With HISS, we obtain for the Pd-Pt-Cu compound PdPt$_{2}$Cu in P4/mmm a unit cell volume (Z = 1) of 56.91 Å³ and a volume per atom of 14.23 Å³. Calculations on SnSi$_{3}$Ge$_{4}$ in P3m1 with PBE yield a unit cell volume (16 atoms) of 380.0 Å³ and a volume per atom of 23.75 Å³. With Stillinger-Weber (force field), we obtain for the cadmium zinc mercury selenide Cd$_{4}$ZnHgSe$_{6}$ in P1 a unit cell volume (12 atoms) of 322.6 Å³. With PBEsol, we obtain for the magnesium zinc oxide Mg$_{2}$ZnO$_{3}$ in C2/m a unit cell volume (Z = 4) of 227.4 Å³ and a volume per atom of 9.475 Å³. Calculations on Dy2CuO4 in Cmce with PBEsol yield a unit cell volume of 342.2 Å³, a number of atoms in the cell of 28 and a volume per atom of 12.22 Å³. With r2SCAN, we obtain for Cs$_{2}$Pd$_{9}$Ge$_{2}$Si$_{2}$ in P$\bar{6}$2m a unit cell volume (15 atoms) of 321.0 Å³. With Stillinger-Weber (force field), we obtain for the cadmium mercury sulfide CdHgS$_{2}$ in P$\bar{4}$m2 a unit cell volume of 99.94 Å³ and a number of formula units Z of 1. With PBEsol, we obtain for the Hf-Ti-V-Mn compound HfTi$_{2}$V$_{6}$Mn$_{3}$ in Immm a unit cell volume (Z = 2) of 318.4 Å³ and a volume per atom of 13.27 Å³. Calculations on the Ti-Zn-Al compound Ti$_{5}$Zn$_{2}$Al in I4/mmm with PET-MAD-S 1.6 (machine-learned potential) yield a unit cell volume of 255.1 Å³ and a number of formula units Z of 2. With r2SCAN+rVV10, we obtain for As$_{2}$Se$_{5}$ in Cc a unit cell volume of 823.5 Å³ and a number of formula units Z of 4. With OFR2, we obtain for the magnesium zirconium oxide Mg$_{2}$ZrO$_{4}$ in C2/m a unit cell volume of 178.9 Å³, a number of atoms in the cell of 14 and a volume per atom of 12.78 Å³. Calculations on the Mn-Pd-Pt compound Mn$_{6}$Pd$_{3}$Pt$_{7}$ in Pm$\bar{3}$m with r2SCAN yield a unit cell volume of 475.8 Å³, a number of atoms in the cell of 32 and a volume per atom of 14.87 Å³. With r2SCAN+U, we obtain for trigonal Li2UCl6 in P-31m a unit cell volume (Z = 1) of 213.3 Å³. With r2SCAN+rVV10, we obtain for the rubidium potassium niobium chloride RbKNbCl$_{6}$ in P$\bar{3}$1c a unit cell volume of 578.5 Å³ and a number of atoms in the cell of 18. Calculations on NbMoO$_{5}$(OH) in P1 with r2SCANh yield a unit cell volume (Z = 1) of 110.2 Å³. Calculations on the Th-Cd compound ThCd$_{3}$ in Pm$\bar{3}$m with r2SCAN yield a unit cell volume (4 atoms) of 102.7 Å³. Calculations on the cesium barium chromium fluoride CsBa$_{2}$Cr$_{2}$F$_{11}$ in I4/mmm with r2SCAN+U yield a unit cell volume (32 atoms) of 551.4 Å³. With PET-OMat-S (machine-learned potential), we obtain for LuRhH6 in R-3m a unit cell volume (hexagonal axes, Z = 3) of 189.3 Å³. With r2SCAN+rVV10, we obtain for the zinc vanadium oxide Zn$_{2}$VO$_{4}$ in P4$_{1}$22 a unit cell volume of 292.9 Å³ and a number of formula units Z of 4. Calculations on 6H-SiC in P6$_{3}$mc with Vashishta (force field) yield a unit cell volume (12 atoms) of 123.8 Å³. With r2SCAN, we obtain for the yttrium iridium silicide YIrSi in P4/nmm a unit cell volume (6 atoms) of 113.6 Å³ and a volume per atom of 18.94 Å³. Calculations on the lanthanum thorium hafnium oxide La$_{2}$ThHfO$_{7}$ in Cmcm with r2SCAN+rVV10 yield a unit cell volume (Z = 4) of 659.1 Å³ and a volume per atom of 14.98 Å³. With PBEsol, we obtain for ilmenite-type ZnMnO$_{3}$ a unit cell volume (hexagonal axes) of 289.2 Å³ and a number of atoms in the cell of 30. With HSEsol, we obtain for B1 InN a unit cell volume (Z = 4) of 97.54 Å³.